Dy₂Ir₂Sn(113̄) (space group C2/c) | r²SCAN | work function 3.79 eV
NiSiV (space group P3m1) | PBEsol+DMFT | largest lasting moment of a d shell in the paramagnet 0.688 μB | largest instantaneous moment of a d shell 2.035 μB
CsErGeSe3 (space group P21/m) | r2SCAN+rVV10 (remark: 4f levels left out) | energy above hull 18 meV/atom | density 5.33 g/cm³
Au₄Bi₂SbSn (space group I4/mmm) | r2SCAN+rVV10 | states at Fermi level with spin-orbit coupling 0.42 per eV per atom
Zr2SnN (space group P63/mmc) | r²SCAN | absorption of a small sphere in water (400 to 700 nm) 15 μm²/μm³ | absorption of a small sphere in water (700 to 1350 nm) 5.8 μm²/μm³
CuLu₃O₆ (space group P1̄), +2% uniaxial strain parallel to [100] | r²SCAN | volume 12.3 Å³/atom
(Ba₀.₁₂₅Sr₀.₈₇₅)₂SiO₄ (space group Pnma), statistically disordered mixed crystal | HSE (remark: The cell didn't keep the structure that is given, since the atoms of one kind of site moved 0.35 Å together, so its values are those of a distorted form) | calculated band gap 6.32 eV
quadruple perovskite Cr₄LaMn₃O₁₂ | r2SCAN + spin-orbit coupling | orbital moments (spins along a, Mn) -0.008 μB | orbital moments (spins along a, Cr) -0.024 μB